Compound; Space group; Functional; DOS near EF (about ±0.2 eV) [states/eV per atom]; Spin polarization near EF [%]; Maximum site-projected spin moment [Bohr magnetons]
tetragonal Ni5Co3Mn2; P4/mmm, No. 123; DFT-PBEsol; 1.332; -19.38; 1.738